Calculated properties

We ran AM05 on Ga2PSb [Cm, no. 8] and found that its volume of the conventional unit cell is 393.6 Å³ and its number of formula units Z is 4.